Computed values

With WC, we obtain for rocksalt indium(III) arsenide a conventional cell volume (8 atoms) of 180.4 Å³.
With r²SCAN, we obtain for tetragonal silver zinc titanium telluride Ag₂ZnTiTe₄ in I-4 a volume of the conventional unit cell of 493.0 Å³ and a number of atoms in the cell of 16.
Calculations on orthorhombic Ta₂AsP in Imm2 with RPBE yield a cell volume V (8 atoms) of 136.8 Å³.
Calculations on monoclinic Ge₇C in Cm with PET-OMat-S (machine-learned potential) yield a unit cell volume (16 atoms) of 328.0 Å³.
Calculations on tetragonal magnesium lanthanum scandium oxide MgLaScO₄ in I4mm with r²SCAN yield a unit cell volume of 171.7 Å³ and a number of atoms in the cell of 14.
Calculations on Ga2SeS in R3m with PBE+D3(BJ) yield a cell volume V (hexagonal axes) of 549.2 Å³ and a number of atoms in the cell of 24.
With BEEF-vdW, we obtain for AlLaPtAu in R3m a volume of the unit cell (hexagonal axes, 12 atoms) of 268.1 Å³ and a volume per atom of 22.34 Å³.
Calculations on monoclinic barium scandium oxide Ba₂Sc₂O₅ in C2/m with WC yield a unit cell volume (Z = 2) of 291.0 Å³.